Computed values

Compound & Space group & Functional & Remark & Stabilisation energy of the self-trapped hole relative to the delocalised hole [eV] \\
\hline
C$_{2}$N$_{2}$Se & Cmce, orthorhombic & r2SCAN+rVV10 & no self-trapped carrier was found & 0.00 \\